Ba2InTeSe5 in Cmc21
functional: r2SCAN+rVV10
energy above hull: 45 meV/atom
cohesive energy: 3.85 eV/atom
states at Fermi level: 0.07 per eV per atom
unenhanced Sommerfeld coefficient: 1.44 mJ/(mol K²)
density: 5.53 g/cm³
formation energy with spin-orbit coupling: -1.276 eV/atom

Sr2Pt3AgZn4 in P-4m2
functional: r²SCAN
energy above hull: 8 meV/atom
cohesive energy: 3.58 eV/atom
states at Fermi level: 0.34 per eV per atom
unenhanced Sommerfeld coefficient: 8.0 mJ/(mol K²)
density: 9.44 g/cm³
formation energy with spin-orbit coupling: -0.616 eV/atom

MnPd4Pt4 in I4/mmm
functional: r²SCAN
energy above hull: 20 meV/atom
cohesive energy: 4.93 eV/atom
states at Fermi level: 0.99 per eV per atom
unenhanced Sommerfeld coefficient: 21.06 mJ/(mol K²)
density: 15.49 g/cm³
formation energy with spin-orbit coupling: -0.216 eV/atom

CaZn2Si2 in I4/mmm
functional: r²SCAN
energy above hull: 10 meV/atom
cohesive energy: 3.21 eV/atom
states at Fermi level: 0.15 per eV per atom
unenhanced Sommerfeld coefficient: 1.75 mJ/(mol K²)
density: 4.22 g/cm³